crystal & space group & theory & states at the Fermi level [per eV per atom] \\
\hline
rhombohedral intermetallic SrMgAgAu & R3m, rhombohedral & r2SCAN & 0.43 \\
monoclinic Cu₅Si₂S₇ & Cc, monoclinic & r2SCAN & 0.53 \\